Computed values

Within HSE06 with spin–orbit coupling, mobile holes (h⁺) in K3MnCrO8 [R3m] is found to have a Seebeck coefficient at 900 K (doping 1e+18 per cm³) of 831 μV/K, a Seebeck coefficient at 900 K (doping 1e+19 per cm³) of 632 μV/K, a Seebeck coefficient at 900 K (doping 1e+20 per cm³) of 434 μV/K and a Seebeck coefficient at 900 K (doping 1e+21 per cm³) of 242 μV/K.

Within HSE06 with spin–orbit coupling, mobile holes (h⁺) in SrGaF5 [C2/c] (remark: The holes are so heavy that they may hop rather than move in bands, which the calculation assumes) is found to have a Seebeck coefficient at 900 K (doping 1e+18 per cm³) of 904 μV/K, a Seebeck coefficient at 900 K (doping 1e+19 per cm³) of 705 μV/K, a Seebeck coefficient at 900 K (doping 1e+20 per cm³) of 507 μV/K and a Seebeck coefficient at 900 K (doping 1e+21 per cm³) of 308 μV/K.

Within HSE06 with spin–orbit coupling, conduction electrons in ZrRu3C [Pm-3m] is found to have a Seebeck coefficient at 900 K (doping 1e+18 per cm³) of 1 μV/K, a Seebeck coefficient at 900 K (doping 1e+19 per cm³) of 1 μV/K, a Seebeck coefficient at 900 K (doping 1e+20 per cm³) of 1 μV/K and a Seebeck coefficient at 900 K (doping 1e+21 per cm³) of -1 μV/K.

Within r2SCAN with spin–orbit coupling, mobile holes (h⁺) in BaBOF3 [P2_1/c] (remark: The holes are so heavy that they may hop rather than move in bands, which the calculation assumes) is found to have a Seebeck coefficient at 900 K (doping 1e+18 per cm³) of 824 μV/K, a Seebeck coefficient at 900 K (doping 1e+19 per cm³) of 625 μV/K, a Seebeck coefficient at 900 K (doping 1e+20 per cm³) of 427 μV/K and a Seebeck coefficient at 900 K (doping 1e+21 per cm³) of 229 μV/K.

Within r2SCAN with spin–orbit coupling, electrons in SrCa2SbN [P4/mmm] (remark: The undoped crystal's own electrons and holes change the coefficient by 10 μV/K or more up to 10¹⁸ per cm³ at 600 K and up to 10¹⁹ at 900 K, and the second set's often at heavier doping and lower temperature too. Those values hang on the gap, and on giving electrons and holes the same relaxation time. r2SCAN usually makes a gap too narrow. HSE06 gives these bands a gap of 0.87 eV) is found to have a Seebeck coefficient at 900 K (doping 1e+18 per cm³) of -182 μV/K, a Seebeck coefficient at 900 K (doping 1e+19 per cm³) of -340 μV/K, a Seebeck coefficient at 900 K (doping 1e+20 per cm³) of -179 μV/K and a Seebeck coefficient at 900 K (doping 1e+21 per cm³) of -62 μV/K.

Within HSE06 with spin–orbit coupling, mobile holes (h⁺) in ordered Cs0.5Li0.5NH2SO3 [P-1] (remark: The holes are so heavy that they may hop rather than move in bands, which the calculation assumes) is found to have a Seebeck coefficient at 900 K (doping 1e+18 per cm³) of 805 μV/K, a Seebeck coefficient at 900 K (doping 1e+19 per cm³) of 606 μV/K, a Seebeck coefficient at 900 K (doping 1e+20 per cm³) of 408 μV/K and a Seebeck coefficient at 900 K (doping 1e+21 per cm³) of 209 μV/K.

Within HSE06 with spin–orbit coupling, holes in Li2GeO3 [Cmc21] is found to have a Seebeck coefficient at 900 K (doping 1e+18 per cm³) of 889 μV/K, a Seebeck coefficient at 900 K (doping 1e+19 per cm³) of 690 μV/K, a Seebeck coefficient at 900 K (doping 1e+20 per cm³) of 492 μV/K and a Seebeck coefficient at 900 K (doping 1e+21 per cm³) of 294 μV/K.

Electrons in AgAsF6 [R-3] was studied in HSE06 with spin–orbit coupling, where its Seebeck coefficient at 900 K (doping 1e+18 per cm³) equals -576 μV/K, its Seebeck coefficient at 900 K (doping 1e+19 per cm³) equals -378 μV/K and its Seebeck coefficient at 900 K (doping 1e+20 per cm³) equals -190 μV/K.

Within r2SCAN with spin–orbit coupling, conduction electrons in C14H26CdN2O12 [P-1] (remark: The electrons are so heavy that they may hop rather than move in bands, which the calculation assumes) is found to have a Seebeck coefficient at 900 K (doping 1e+18 per cm³) of -727 μV/K, a Seebeck coefficient at 900 K (doping 1e+19 per cm³) of -529 μV/K, a Seebeck coefficient at 900 K (doping 1e+20 per cm³) of -329 μV/K and a Seebeck coefficient at 900 K (doping 1e+21 per cm³) of -112 μV/K.

Within HSE06 with spin–orbit coupling, conduction electrons in K3AuSe2 [R-3c] is found to have a Seebeck coefficient at 900 K (doping 1e+18 per cm³) of -552 μV/K, a Seebeck coefficient at 900 K (doping 1e+19 per cm³) of -355 μV/K and a Seebeck coefficient at 900 K (doping 1e+20 per cm³) of -170 μV/K.

Conduction electrons in CaBi2SnO6 [R3] was studied in r2SCAN with spin–orbit coupling, where its Seebeck coefficient at 900 K (doping 1e+18 per cm³) equals -736 μV/K, its Seebeck coefficient at 900 K (doping 1e+19 per cm³) equals -538 μV/K, its Seebeck coefficient at 900 K (doping 1e+20 per cm³) equals -340 μV/K and its Seebeck coefficient at 900 K (doping 1e+21 per cm³) equals -149 μV/K.

Within r2SCAN with spin–orbit coupling, conduction electrons in AgAsSe3F6 [C2/m] is found to have a Seebeck coefficient at 900 K (doping 1e+18 per cm³) of -724 μV/K, a Seebeck coefficient at 900 K (doping 1e+19 per cm³) of -526 μV/K, a Seebeck coefficient at 900 K (doping 1e+20 per cm³) of -329 μV/K and a Seebeck coefficient at 900 K (doping 1e+21 per cm³) of -142 μV/K.